Calculated properties

Q: What does WC give for Al₂LaAs₂ in P3̄m1?
A: The density of electronic states g(E) within roughly 0.2 eV on either side of the Fermi level is 0.610 states/eV per atom.

Q: What does MACE-MPA-0 (machine-learned potential) give for gallium-I (at a pressure of 20 GPa) (remark: doubtful: it relaxed to a cell whose proportions differ from the given one's by over 8%)?
A: The wavenumber of the lowest-lying optical phonon at the Brillouin zone centre (negative if imaginary) is 91.53 1/cm.

Task: estimate the r2SCAN meta-GGA result for AuLuTe₂ in P4̄2₁m.
Answer: mass per unit volume 9.38 g/cm³, energy relative to the most stable decomposition products 69 meV atom⁻¹ and cohesive energy per atom 4.01 eV per atom

Q: What does r2SCAN meta-GGA give for Ni₄Cs₅O₉ in Immm?
A: The formation energy from the elements is -1.25 eV per atom.

Q: What does DFT (PBE) give for InGaN2 in P-4m2?
A: The computed gap between the highest occupied and lowest unoccupied levels is 0.185 eV.

Q: What does HSE06 hybrid DFT give for MnLi₄O₄F in I4̄?
A: The computed direct gap Eg^dir is 3.74 eV and the mass per unit volume is 2.67 g/cm³.

Task: estimate the rev-vdW-DF2 result for ordered GeBr₀.₅Cl₃.₅ in Pm.
Answer: formation energy from the elements -0.97 eV per atom

Q: What does r2SCAN meta-GGA give for MgAl2Se4 in R-3m?
A: The electronic dielectric constant is 5.25.